Ca3Ag3SbAs2 [P-62m] / HSE06 / calculated band gap with SOC: 0.06 eV
Sc2IrCuIn4 [Amm2] / r2SCAN / calculated band gap with SOC: 0.00 eV
NiCuSn [P42/mmc] / r2SCAN / calculated band gap with SOC: 0.00 eV
Au3Sn2Sb [C2/c] / HSE06 / calculated band gap with SOC: 0.00 eV
MgIn4GeSe8 [R3m] / HSE06 / calculated band gap with SOC: 0.00 eV
Ni2RuIrAl4 [R-3m] / r2SCAN / calculated band gap with SOC: 0.00 eV
Sn0.881Hf0.119O2 [P42/mnm], random-alloy phase / HSE06 / calculated band gap with SOC: 3.20 eV / calculated bowing parameter b of the energy gap: -0.29 eV
BaAg2SnTe4 [I222] / HSE06 / calculated band gap with SOC: 0.19 eV
Ga32As8P23N [I-42m] / r2SCANh / calculated band gap with SOC: 1.59 eV / crystallographic density Dx: 4.52 g/cm3 / formation energy ΔEcp relative to the most competing phases: 29 meV/atom
LaLu0.875Sc0.125O3 [Pnma], random alloy / HSE06 / calculated band gap with SOC: 5.93 eV / calculated lowest direct bandgap: 6.23 eV / calculated bowing parameter b of the energy gap: 1.14 eV / SOC-corrected bandgap bowing parameter: 1.40 eV
Y4SiI5 [C2/m] / r2SCAN+rVV10 / calculated band gap with SOC: 0.00 eV
Sc0.125Bi0.875VO4 [I41/amd], random-alloy phase / HSE06 / calculated band gap with SOC: 3.65 eV / calculated bowing parameter b of the energy gap: 1.10 eV / SOC-corrected bandgap bowing parameter: 1.22 eV